First-principles data

* orthorhombic Mo3In2O12(010) surface, 4 O termination above Mo and 2 Mo: DFT (r2SCAN) filled surface states above valence top 2.16 eV, tensile surface stress averaged over directions 0.3 N/m
* NpCl4(100) surface (space group I41/amd), Cl termination above NpCl2: r2SCAN+rVV10 filled surface states above valence top 0.10 eV, tensile surface stress averaged over directions -0.2 N/m
* Rb2Se5(100) surface (space group P212121), half a plane of Se termination above Rb: r2SCAN+rVV10 filled surface states above valence top 0.31 eV, empty surface states below conduction bottom 0.52 eV, tensile surface stress averaged over directions 0.3 N/m
* AlSrB3O7(221) surface (space group Cmme), half a plane of O termination above half a plane of O and BO: DFT (r2SCAN) filled surface states above valence top 1.61 eV, empty surface states below conduction bottom 0.29 eV, tensile surface stress averaged over directions 0.9 N/m
* NbFeSr2O6(111) surface (space group Fm-3m), half a plane of Fe termination above SrO3: r2SCAN+U filled surface states above valence top 0.41 eV, empty surface states below conduction bottom 0.84 eV, tensile surface stress averaged over directions -1.0 N/m
* Al4Ba3O9(001) surface (space group P-1), AlO termination above 2 O: DFT (r2SCAN) filled surface states above valence top 0.57 eV, empty surface states below conduction bottom 0.21 eV, tensile surface stress averaged over directions 0.5 N/m
* TmPO4(101) surface (space group I41/amd), Tm termination above 2 O: DFT (r2SCAN) (remark: 4f levels left out) filled surface states above valence top 0.40 eV, empty surface states below conduction bottom 2.02 eV, tensile surface stress averaged over directions 0.8 N/m
* V3AlO9(100) surface (space group C2/c), half a plane of Al termination above O: DFT (r2SCAN) filled surface states above valence top 0.24 eV, tensile surface stress averaged over directions -0.5 N/m
* Rb3CrO6H6(10-14) surface (space group R-3c), H termination above Rb0.5OH2 (out of RbO2H2), Rb0.5O (out of RbO2H2), O and RbCr: r2SCAN+U filled surface states above valence top 0.27 eV, empty surface states below conduction bottom 0.38 eV, tensile surface stress averaged over directions 0.0 N/m
* Sr3(BO3)2 (space group R-3c), (10-11) surface, ending in O over SrBO: DFT (r2SCAN) filled surface states above valence top 0.10 eV, empty surface states below conduction bottom 1.84 eV, tensile surface stress averaged over directions -0.4 N/m
* Ba2LaAlSe5 (space group Cmc21), (100) surface, ending in Ba2LaAlSe5 over Ba2LaAlSe5: r2SCAN+rVV10 filled surface states above valence top 0.29 eV, tensile surface stress averaged over directions 0.3 N/m
* Cs(C2HO4)(C2H2O4)·2H2O(-121) surface (space group P-1), O termination above O and H: r2SCAN+rVV10 filled surface states above valence top 0.46 eV, tensile surface stress averaged over directions 0.2 N/m
* Cs3SbS4·H2O(010) surface (space group P21/c), half a plane of S termination above Cs, Cs, H, Cs, HO, 3 S, Sb, Sb, 3 S, HO, Cs, H, Cs, Cs and 2 S: r2SCAN+rVV10 filled surface states above valence top 0.29 eV, tensile surface stress averaged over directions 0.3 N/m
* HP-clinoenstatite MgSiO3(010) surface, MgO2 termination above MgSi2O2: DFT (r2SCAN) filled surface states above valence top 0.18 eV, empty surface states below conduction bottom 0.31 eV, tensile surface stress averaged over directions 1.3 N/m
* CoLi2SiO4(210) surface (space group Pna21), 2 Li termination above 2 O: r2SCAN+U filled surface states above valence top 0.30 eV, empty surface states below conduction bottom 1.39 eV, tensile surface stress averaged over directions -0.1 N/m
* NiMg5O6(111) surface (space group C2/m), Mg2O2 termination above MgNiO2: r2SCAN+U filled surface states above valence top 0.45 eV, empty surface states below conduction bottom 0.97 eV, tensile surface stress averaged over directions 1.6 N/m
* Ba2As2S5(100) surface (space group Pca21), S (out of AsS) termination above As (out of AsS), S, S, Ba2S, As2S, S, Ba2S, S, S, AsS, AsS, S, S, Ba2S, S, As2S, Ba2S, S, S, AsS, AsS and S: r2SCAN+rVV10 filled surface states above valence top 0.24 eV, tensile surface stress averaged over directions 0.0 N/m
* CrInF6(11-20) surface (space group R-3), F termination above F and F: r2SCAN+U filled surface states above valence top 0.75 eV, empty surface states below conduction bottom 0.11 eV, tensile surface stress averaged over directions 0.1 N/m
* SiO2(010) surface (space group P-1), O termination above Si: DFT (r2SCAN) filled surface states above valence top 3.65 eV, empty surface states below conduction bottom 1.61 eV, tensile surface stress averaged over directions -0.2 N/m
* ordered In0.75Al1.25O3(110) surface (space group Ia-3d), half a plane of Al termination above O: DFT (r2SCAN) filled surface states above valence top 1.35 eV, tensile surface stress averaged over directions -0.4 N/m
* Zn4P6N12Te (space group I-43m), (100) surface, ending in half a plane of P over 2 Zn: DFT (r2SCAN) filled surface states above valence top 0.98 eV, empty surface states below conduction bottom 2.52 eV, tensile surface stress averaged over directions 2.7 N/m
* AlBa3O4F(011) surface (space group Pnma), F termination above Ba: DFT (r2SCAN) filled surface states above valence top 0.19 eV, tensile surface stress averaged over directions 0.4 N/m